HSEsol run on Al2NP [R3m], -4.5% biaxial strain in the (0001) plane, other dimensions held finished: theoretical energy gap = 0.00 eV
PBEsol run on tetragonal BaO2, [001]–[110] shear strain: +3.6% finished: E_strained − E_unstrained = 2.013 meV atom⁻¹, shearing stress = 1.118 GPa
r2SCAN+rVV10 run on RhTe2/ML WS2 contact finished: ideal work of separation (unrelaxed) = 0.321 J/m², height of the monolayer above the substrate surface = 3.373 Å, contact work function = 5.159 eV, E_vac(with sheet) − E_vac(without sheet) = -0.252 eV
r2SCAN run on CoInZrSe3 [Cmcm] finished: magnetic moment = 0.00 μB per atom
r2SCAN+SOC run on beta-GaS [P63/mmc], holes finished: Seebeck coefficient (1e+18 cm⁻³ doping, 900 K) = 620 μV K⁻¹, Seebeck coefficient (1e+19 cm⁻³ doping, 900 K) = 421 μV K⁻¹, Seebeck coefficient (1e+20 cm⁻³ doping, 900 K) = 226 μV K⁻¹
r2SCAN+rVV10 with HSE06 band edges run on PdSeO3 [C2/m, No. 12], substitutional N on the O site, 4i position, fractional coordinates 0.11, 0, 0.87 finished: acceptor level (0/−1) above Ev = 1.79 eV, acceptor level (0/−1) below Ec = 0.40 eV
r2SCAN run on Sr2YTaO6 [P21/c], at 300 K finished: cubic-to-harmonic force ratio in percent at classical thermal displacements = 15, percentage share of four-phonon interactions in the scattering of heat-conducting phonons = 11, Wigner coherence term as a percentage of total κL = 16
r2SCAN run on In8RhLa2 [P4/mmm, No. 123] finished: percent change in lattice parameter a per 1% change in volume = 0.33, axial strain εc (%) at a volume strain of 1% = 0.34
SevenNet-0 (machine-learned potential) run on In5NP4 [R3m, No. 160] finished: single-crystal elastic constant C44 = 21.23 GPa, νH = 0.323, empirically estimated Vickers hardness = 3.767 GPa, longitudinal acoustic velocity (polycrystalline average) = 4.403 km s⁻¹, polycrystalline transverse sound velocity = 2.253 km s⁻¹, Debye temperature derived from elastic moduli = 260.3 K
r2SCAN run on AlMg3Ba4 [P4/mmm, No. 123] finished: color coordinate L* = 79, CIELAB a* = -2, CIELAB b* (+ yellow, − blue) = 2, C* = 3
r2SCAN run on SnCuCo2Ge [Pmma, No. 51] finished: Vzz(Ge) = 18.6 ×10²¹ V/m², EFG asymmetry parameter η at the Ge site = 0.65, modulus of the germanium nuclear quadrupole coupling e²Qq/h = 88.1 MHz, max. NQR freq. (Ge) = 14.2 MHz
HSE06 run on HgCd2Te3 [Cc], (010) surface, ending in HgCdTe2 over Cd2Te2, from the bulk band edges finished: surface electron affinity χ = 4.60 eV
r2SCAN run on Np3NaRb2O12 [R-3m, No. 166] finished: splitting of the top two valence bands = 0.15 eV
HSE06 run on CrAsO4 [Imma, No. 74] finished: theoretical direct gap Eg^dir = 4.49 eV
r2SCAN run on Mg4PbSeTe4 [I4/mmm, No. 139] finished: lowest ω_opt(Γ) (< 0 if imaginary) = 33.49 cm^-1
r2SCAN run on Zn2Ag4CaSr5 [C2/m, No. 12], 4 GPa finished: lowest ω_opt(Γ) (< 0 if imaginary) = 33.76 cm^-1
vdW-DF2 run on LaB6 [Pm-3m, No. 221] finished: single-crystal elastic constant C33 = 437 GPa, single-crystal elastic constant C44 = 89.9 GPa, single-crystal elastic constant C66 = 89.9 GPa [experiment: C44 = 84 GPa (single crystal, 200 K, ultrasonic)]
r2SCAN run on AlMnRu2 [P4/mmm, No. 123] finished: elastic constant C11 = 350 GPa, elastic constant C12 = 148 GPa, elastic constant C13 = 153 GPa, elastic constant C33 = 347 GPa, elastic constant C44 = 162 GPa, elastic constant C66 = 157 GPa
r2SCAN run on Cu2Nb5Si [I4/mcm, No. 140] finished: magnetic moment = 0.00 μB per atom
r2SCAN run on BaCuZnF7 [P21/c] finished: Cu–F nearest-neighbor distance = 1.85 Å, Zn–F nearest-neighbor distance = 1.90 Å, Ba–F nearest-neighbor distance = 2.61 Å
r2SCAN run on TiZr2O6(100) surface [P42/mnm, No. 136], d_slab = 7.1 Å finished: surface ionization potential = 7.78 eV
rev-vdW-DF2 run on CH [R-3m, No. 166] finished: volumetric mass density = 1.67 g/cm3, signed distance to the hull of all other phases (positive above) = 37 meV atom⁻¹
r2SCAN+rVV10 run on Sr4Te3Se [P2/c, No. 13] finished: E_hull = 16 meV atom⁻¹, cohesive energy Ec = 4.36 eV atom⁻¹, volumetric mass density = 4.77 g/cm3, formation enthalpy with spin-orbit coupling = -2.105 eV atom⁻¹
r2SCAN+U run on BaFe2(P2O7)F2 [Pmmn] finished: average frequency weighted by the Ba partial VDOS = 96 cm^-1, average frequency weighted by the Fe partial VDOS = 198 cm^-1, average frequency weighted by the P partial VDOS = 649 cm^-1, average frequency weighted by the O partial VDOS = 526 cm^-1, average frequency weighted by the F partial VDOS = 208 cm^-1